MgCu2SnTe4 (space group I-42m) by TM -> unit cell volume (Z = 2) 466.4 Å³, volume per atom 29.15 Å³
orthorhombic In4AlP3Sb2 (space group Imm2) by DFT-r2SCAN -> unit cell volume 561.8 Å³, number of atoms in the cell 20
ScFeO3 (space group R3c) by PET-OMat-S (machine-learned potential) -> unit cell volume (hexagonal axes) 337.1 Å³, number of atoms in the cell 30
LiMgAu (space group Pnma) by DFT-r2SCAN -> unit cell volume 204.8 Å³, number of formula units Z 4